Computed values

formula & space group & case & theory & WF [eV] \\
\hline
cubic La₂Fe₂O₇ & Fd3̄m & (3 3 1) surface plane, 2 O termination above 2 O and La₃FeO₂ & r²SCAN & 4.69 \\